MgZrPd2Sb2 (I-42d) by r²SCAN -> specific heat capacity at constant volume c_V (T = 298 K) 0.249 J/g·K
Ti4Pd5Zn (No. 123) by r²SCAN -> electron occupation of the 3d subshell per titanium atom 2.8, E_F-referenced center of mass of the occupied Ti 3d partial DOS -1.79 eV, electron occupation of the 4d subshell per palladium atom 9.3, E_F-referenced center of mass of the occupied Pd 4d partial DOS -3.72 eV, electron occupation of the 3d subshell per zinc atom 10, E_F-referenced center of mass of the occupied Zn 3d partial DOS -7.44 eV